Computed values

Compound; Space group; Theory; Result
Cu₂MoO₃; No. 12; r²SCAN; "volume of the unit cell 278.2 Å³; number of formula units Z 4; volume per atom 11.59 Å³"
NaTlAl₂Se₄; No. 97; r2SCAN+rVV10; volume of the unit cell (16 atoms) 390.4 Å³
NbNO; No. 109; MS0; volume of the unit cell (12 atoms) 158.1 Å³
Al₄NPAs₂; No. 160; MACE-MPA-0 (machine-learned potential); "volume of the unit cell (hexagonal axes) 463.0 Å³; number of atoms in the cell 24"
LaNiCuSn2; P4/nmm; r²SCAN; "volume of the unit cell 207.9 Å³; number of formula units Z 2"
TaPt; No. 51; PBEsol; volume of the unit cell (Z = 2) 63.77 Å³
manganese silicide; No. 221; PBEsol; "volume of the unit cell 21.44 Å³; number of formula units Z 1"
Sr₄Mg₄SiGe₃; No. 6; LDA; "volume of the unit cell 289.6 Å³; number of formula units Z 1; volume per atom 24.13 Å³"
Sc₂InGaN₄; No. 25; PBEsol; "volume of the unit cell 89.28 Å³; number of formula units Z 1"
Ag4AlInGa2S8; C2/m; r²SCAN; "volume of the unit cell 675.2 Å³; number of formula units Z 2"
BeZn3Te3S; Cm; r²SCAN; "volume of the unit cell 392.3 Å³; number of atoms in the cell 16"
CsKMgPb; Amm2; PBEsol; volume of the unit cell (Z = 4) 693.0 Å³
Ga₃AlAs₃N; No. 25; OFR2; "volume of the unit cell 151.6 Å³; number of formula units Z 1"
vacancy-ordered double perovskite Cs2SnCl6; Fm-3m; r²SCAN; "volume of the unit cell 1148 Å³; number of atoms in the cell 36; volume per atom 31.88 Å³"
tritin tetraoxide; No. 14; r²SCAN; "volume of the unit cell 235.1 Å³; number of formula units Z 2"
Ca₃Nb₄O₁₂F₂; No. 166; HSE06; volume of the unit cell (hexagonal axes, Z = 3) 844.8 Å³